When AlGaMgO4 (space group Imma) is calculated with r²SCAN+rVV10, the unit cell volume (28 atoms) is 275.6 Å³.
When Hf2Zr2N3 (space group C2/m) is calculated with PBEsol, the unit cell volume is 185.8 Å³ and the number of atoms in the cell is 14.
When La₂Te₅ (space group #63) is calculated with r²SCAN+rVV10, the unit cell volume (Z = 4) is 899.1 Å³ and the volume per atom is 32.11 Å³.
When Sc2CrS4 (space group C2/m) is calculated with PET-OMat-S (machine-learned potential), the unit cell volume (14 atoms) is 273.8 Å³.
We ran EAM (force field) on Fe₂PdNi₆ (space group #12) and found that its unit cell volume is 207.9 Å³ and its number of formula units Z is 2.
We ran LDA on Sn₃MgO₄ (space group #99) and found that its unit cell volume is 133.0 Å³ and its number of formula units Z is 1.
When CsCl-type MgPd (space group Pm-3m) is calculated with EAM (force field), the unit cell volume is 35.90 Å³ and the number of atoms in the cell is 2.
We ran HSE06 on SrPb4Se5 (space group Immm) and found that its unit cell volume is 594.5 Å³ and its number of formula units Z is 2.